DFT results

PBEsol gives NbNiSi3 (#65) (+1.6% uniaxial strain along [001], other dimensions held) a DOS within ~0.2 eV of E_F of 0.498 states/eV per atom, a strain energy of 2.754 meV/atom and an applied uniaxial stress (σ > 0 for tension) of 3.825 GPa.